Computed values

Pt5NiP (space group P4/mmm); PBEsol+DMFT; largest lasting moment of a d shell in the paramagnet 0.569 μB; largest instantaneous moment of a d shell 1.070 μB; mass enhancement of the quasiparticles 1.471